First-principles data

monoclinic NaLu(SeO4)2 (space group C2/m) was studied in r²SCAN shifted to the HSE06 gap, where its long-wavelength index of refraction equals 1.67, its ion-clamped dielectric constant equals 2.80, its index of refraction at 589 nm equals 1.69, its long-wavelength birefringence equals 0.033, its double refraction for 589 nm light equals 0.034 and its Abbe number (νd) equals 53.
Within r²SCAN+rVV10 shifted to the HSE06 gap, Ba2GdCl7 (space group P21/c) is found to have a long-wavelength index of refraction of 1.74, an ion-clamped dielectric constant of 3.04, an index of refraction at 589 nm of 1.76, a long-wavelength birefringence of 0.016, a double refraction for 589 nm light of 0.016 and an Abbe number (νd) of 55.
Within r²SCAN+rVV10 shifted to the HSE06 gap, triclinic C15H12N2OS (space group P-1) is found to have a long-wavelength index of refraction of 1.88, an ion-clamped dielectric constant of 3.55, an index of refraction at 589 nm of 1.96, a long-wavelength birefringence of 0.328, a double refraction for 589 nm light of 0.387 and an Abbe number (νd) of 16.
rhombohedral Ni5V(PO4)6 (space group R3) was studied in r²SCAN+U shifted to the HSE06 gap, where its long-wavelength index of refraction equals 2.66, its ion-clamped dielectric constant equals 7.06, its index of refraction at 589 nm equals 1.86, its long-wavelength birefringence equals 0.246, its double refraction for 589 nm light equals 0.160 and its threshold energy for direct absorption of 1 per micrometer equals 0.85 eV.
Within r²SCAN shifted to the HSE06 gap, monoclinic Li2Cr2O7·2H2O (space group Cc) is found to have a long-wavelength index of refraction of 1.83, an ion-clamped dielectric constant of 3.33, an index of refraction at 589 nm of 1.89, a long-wavelength birefringence of 0.092, a double refraction for 589 nm light of 0.099 and an Abbe number (νd) of 18.
Within r²SCAN+U+rVV10 shifted to the HSE06 gap, C2H7Cl2MnNO2 (space group C2/c) is found to have a long-wavelength index of refraction of 1.64, an ion-clamped dielectric constant of 2.70, an index of refraction at 589 nm of 1.66, a long-wavelength birefringence of 0.095, a double refraction for 589 nm light of 0.101 and an Abbe number (νd) of 50.
Within r²SCAN+rVV10 shifted to the HSE06 gap, KNpSn2Cl8 (space group P-1) is found to have a long-wavelength index of refraction of 1.85, an ion-clamped dielectric constant of 3.42, an index of refraction at 589 nm of 1.90, a long-wavelength birefringence of 0.051, a double refraction for 589 nm light of 0.057 and an Abbe number (νd) of 25.
triclinic Hf2ON2 (space group P1) was studied in r²SCAN shifted to the HSE06 gap, where its long-wavelength index of refraction equals 2.48, its ion-clamped dielectric constant equals 6.14, its index of refraction at 589 nm equals 2.57, its long-wavelength birefringence equals 0.016, its double refraction for 589 nm light equals 0.016 and its Abbe number (νd) equals 20.
Within r²SCAN shifted to the HSE06 gap, monoclinic LiSr2Co2N3 (space group C2/c) is found to have a long-wavelength index of refraction of 2.80, an ion-clamped dielectric constant of 7.82, an index of refraction at 589 nm of 3.69, a long-wavelength birefringence of 0.779, a double refraction for 589 nm light of 1.417 and a threshold energy for direct absorption of 1 per micrometer of 2.03 eV.
tetragonal NaBiCu2O4 (space group P4/nmm) was studied in r²SCAN shifted to the HSE06 gap, where its long-wavelength index of refraction equals 2.26, its ion-clamped dielectric constant equals 5.10, its index of refraction at 589 nm equals 2.45, its long-wavelength birefringence equals 0.417, its double refraction for 589 nm light equals 0.607 and its Abbe number (νd) equals 5.6.
Within r²SCAN shifted to the HSE06 gap with spin–orbit coupling, monoclinic Ba2Ca3Bi4 (space group P2_1/c) is found to have a long-wavelength index of refraction of 3.89, an ion-clamped dielectric constant of 15.1, an index of refraction at 589 nm of 3.17, a long-wavelength birefringence of 0.789, a double refraction for 589 nm light of 0.715 and a threshold energy for direct absorption of 1 per micrometer of 0.59 eV.
Within r²SCAN+rVV10 shifted to the HSE06 gap, monoclinic C8H8N2Se (space group P2_1/c) is found to have a long-wavelength index of refraction of 1.92, an ion-clamped dielectric constant of 3.67, an index of refraction at 589 nm of 2.00, a long-wavelength birefringence of 0.506, a double refraction for 589 nm light of 0.617 and an Abbe number (νd) of 14.